DFT results

PET-OMAD-S (machine-learned potential) gives Ta4WZrC6 (P3m1, No. 156) a volume of the conventional unit cell of 132.8 Å³, a number of atoms in the cell of 12 and a volume per atom of 11.07 Å³. r2SCAN predicts that GeSi3 (Pmma, No. 51) has a cell volume V (8 atoms) of 165.5 Å³ and a volume per atom of 20.69 Å³. PBE gives Ga3AlN2P2 (P3m1, No. 156) a unit cell volume (8 atoms) of 128.8 Å³. HSEsol predicts that GdFe15InSi15O48 (P1, No. 1) has a volume of the unit cell of 879.2 Å³ and a number of formula units Z of 1. HSE06 predicts that SnPb3Ge8 (Cm, No. 8) has a volume of the conventional unit cell of 670.6 Å³ and a number of atoms in the cell of 24. LDA predicts that MgGeTe2 (P63mc) has a cell volume (Z = 2) of 242.1 Å³ and a volume per atom of 30.26 Å³. MACE-MPA-0 (machine-learned potential) gives NaLuSe2 (R-3m) a unit cell volume (hexagonal axes) of 300.5 Å³, a number of atoms in the cell of 12 and a volume per atom of 25.04 Å³. r2SCAN+U gives Sr3Cr4O7 (Cmmm, No. 65) a volume of the unit cell of 382.5 Å³, a number of formula units Z of 2 and a volume per atom of 13.66 Å³. HSEsol predicts that GaIn4As3Bi2 (R3m, No. 160) has a volume of the unit cell (hexagonal axes) of 900.7 Å³ and a number of atoms in the cell of 30. PET-OMAD-S (machine-learned potential) gives Zr3AlTe (Cmcm) a conventional cell volume of 473.4 Å³ and a number of formula units Z of 4. SevenNet-0 (machine-learned potential) predicts that HfN (P-6m2) has a volume of the unit cell of 23.97 Å³ and a number of atoms in the cell of 2. r2SCAN predicts that RuAuAl2 (P4/mmm, No. 123) has a unit cell volume (4 atoms) of 57.52 Å³ and a volume per atom of 14.38 Å³.